DFT results

| formula | space group | method | result |
|---|---|---|---|
| C24H12 | P2_1/c, no. 14 | HSE06+D3(BJ) | conventional cell volume (Z = 2) 683.4 Å³ |
| CI2Lu2 | P-3m1, no. 164 | r²SCAN+D4 | conventional cell volume (5 atoms) 128.0 Å³ |
| AsNi9 | P4/m, no. 83 | DFT-PBE | conventional cell volume 111.5 Å³; number of formula units Z 1; volume per atom 11.15 Å³ |
| 3R-Co7Gd2 | - | DFT-r2SCAN | conventional cell volume (hexagonal axes, 54 atoms) 784.6 Å³; volume per atom 14.53 Å³ |
| Fe3NPt | Pm-3m, no. 221 | DFT-r2SCAN | conventional cell volume (Z = 1) 57.16 Å³; volume per atom 11.43 Å³ |
| Pb2HfNbO6 | P4/mmm | MACE-MPA-0 (machine-learned potential) | conventional cell volume (Z = 1) 141.4 Å³ |
| Ca2CuHgP2 | P-6m2, no. 187 | DFT (LDA) | conventional cell volume (6 atoms) 117.2 Å³ |
| MgTa2Rh4Ir4 | P4/mmm | DFT-PBE | conventional cell volume 174.3 Å³; number of formula units Z 1; volume per atom 15.85 Å³ |